[r2SCAN+rVV10] Sr2Ag4SnSb3 [P-4m2]: worst-axis ρ0λ = 91.7 ×10⁻¹⁶ Ω m²
[r2SCAN] YMoFe [R-3m]: worst-axis ρ0λ = 42.5 ×10⁻¹⁶ Ω m², current spin polarization = 13 %
[r2SCAN+U] O₈V₄Yb [P2₁/c, monoclinic]: worst-axis ρ0λ = 575 ×10⁻¹⁶ Ω m², current spin polarization = 100 %
[r2SCAN] Ag₅Ba₂Ga₃ [P-4m2, tetragonal]: worst-axis ρ0λ = 37.1 ×10⁻¹⁶ Ω m²
[r2SCAN] Al₃Ir₂Rh [P4/mmm, tetragonal]: worst-axis ρ0λ = 24.8 ×10⁻¹⁶ Ω m²
[r2SCAN] RuRh9Pt2 [P4/mmm]: worst-axis ρ0λ = 5.95 ×10⁻¹⁶ Ω m²
[r2SCAN] Ni₅P [C2/m, monoclinic]: worst-axis ρ0λ = 13.7 ×10⁻¹⁶ Ω m², current spin polarization = 25 %
[r2SCAN] InY₈ [I4/mmm, tetragonal]: worst-axis ρ0λ = 42.6 ×10⁻¹⁶ Ω m²
[r2SCAN] C₇Re₂Sc₅ [Cmmm, orthorhombic]: worst-axis ρ0λ = 134 ×10⁻¹⁶ Ω m²
[r2SCAN] Au₂GaMg₈ [C2/m, monoclinic]: worst-axis ρ0λ = 15.8 ×10⁻¹⁶ Ω m²
[r2SCAN] BaCa₂Ga₂Mg₂ [R-3m, rhombohedral]: worst-axis ρ0λ = 65.6 ×10⁻¹⁶ Ω m²
[r2SCAN] La2Mg15Zn2 [R-3m]: worst-axis ρ0λ = 28.5 ×10⁻¹⁶ Ω m²